DFT results

Al1 Fe1 Ga2 (P4$_{2}$/mnm) by r²SCAN → total spin moment 0.00 μB per formula unit
O5 Sn1 W1 (P2$_{1}$) by r2SCAN+rVV10 → total spin moment 0.00 μB/formula unit
Ca1 Fe1 Sn3 (Pm-3n) by r²SCAN → net magnetic moment 0.00 μB per formula unit
N2 Ta1 Tl1 (I-42d) by r2SCAN+rVV10 → total magnetic moment 0.00 μB per formula unit
C1 Cu1 K2 O7 P1 (P-1) by r²SCAN → magnetic moment 0.00 μB/formula unit
CaB6O10 (P21/c) by r²SCAN → net moment 0.00 μB/formula unit
Ag1 Mg7 (Fm-3m) by r²SCAN → net magnetisation per formula unit 0.00 Bohr magnetons
Al3 Hf5 (I4/mcm) by GGA-PBEsol → magnetic moment per formula unit 0.00 μB
Cr6 Lu6 Mn17 (Fm-3m) by GGA-PBE (remark: another spin order may be lower) → total spin moment per formula unit 16.04 μB
Pu1 Rh9 Ta2 (P-3m1) by MS-PBEl (remark: another spin order may be lower) → total spin moment per formula unit 3.24 μB
Cr2 S2 Se2 Zn1 (F-43m) by r²SCAN → net magnetisation per formula unit 0.00 Bohr magnetons
Mo3 Re1 S7 Se1 (P3m1) by DFT-LDA → total spin moment 0.19 μB per formula unit
Se4 Te1 V1 (C2/m) by DFT-LDA → magnetic moment 1.04 μB per formula unit
telluronevskite (Bi$_{3}$TeSe$_{2}$) by r2SCAN+rVV10 → net moment per formula unit 0.00 μB
HfCrC (P-62m) by r²SCAN → magnetic moment 1.48 μB/formula unit
diholmium trisulfide (R-3) by r2SCAN+rVV10 (remark: 4f moments left out) → net magnetic moment 0.00 μB/formula unit